First-principles data

formula  symmetry  functional  result
LaY2Co  Cmcm  r2SCAN  electric field gradient V_zz at Co -5.56 ×10²¹ V/m²; EFG asymmetry parameter η at the Co site 0.63; magnitude of C_Q(Co) 56.4 MHz; highest ν_NQR(Co) 11.6 MHz
MnFe5Pt6  Cmmm, No. 65  r2SCAN  electric field gradient V_zz at Mn -1.97 ×10²¹ V/m²; EFG asymmetry parameter η at the Mn site 0.43; magnitude of C_Q(Mn) 15.7 MHz; highest ν_NQR(Mn) 4.56 MHz
Sr2SnSe3  C2/c, No. 15  r2SCAN+rVV10  electric field gradient V_zz at Sr -0.96 ×10²¹ V/m²; EFG asymmetry parameter η at the Sr site 0.57; magnitude of C_Q(Sr) 7.10 MHz; highest ν_NQR(Sr) 1.15 MHz; electric field gradient V_zz at Sn -9.52 ×10²¹ V/m²; EFG asymmetry parameter η at the Sn site 0.05
KUO2(SO4)(OH)·H2O  P21/c  r2SCAN  electric field gradient V_zz at S 2.05 ×10²¹ V/m²; EFG asymmetry parameter η at the S site 0.95; magnitude of C_Q(S) 3.44 MHz; highest ν_NQR(S) 1.96 MHz